Simulation summary

Task: estimate the DFT-LDA result for cubic AuAg [Fd-3m].
Answer: volume 16.5 Å³/atom

Q: What does r2SCAN+rVV10 give for tetragonal VTe4 [P4/mcc]?
A: The net moment is 0.00 μB/atom.

Q: What does r²SCAN give for Cd5S4Se [Cm]?
A: The lowest optical phonon at the zone centre (negative if imaginary) is 40.74 cm⁻¹.

Task: estimate the r²SCAN result for Tb4Rh7Sb6 [Im-3m].
Answer: root mean square Fermi speed 0.33 ×10⁶ m/s, coupling weighted logarithmic mean phonon energy 12 meV, coupling weighted root mean square phonon energy 14 meV, lambda times mean square phonon energy 92 meV², phonon energy below which half of lambda lies 12 meV and highest phonon energy 28 meV